DFT results

Q: What does r2SCAN+DMFT at 600 K with a fixed double counting, paramagnetic, with an assumed rate for phonons give for orthorhombic PtCuO₂ (Pmmm, no. 47) (double counting: fixed, bands: r2scan, kelvin: 600) (remark: with mostly assumed scattering)?
A: The DMFT-calculated dc resistivity in the PM phase at 600 K is 36 micro-ohm cm and the paramagnetic DMFT Seebeck coefficient at 600 K is -18 μV/K.